| compound | experiment | method | resistivity at 300 K [μΩ cm] |
|---|---|---|---|
| AlB2-type ZrB2 | resistivity 9.2 μΩ cm (AlB2 type, 293 K) | r2SCAN | 5.2 |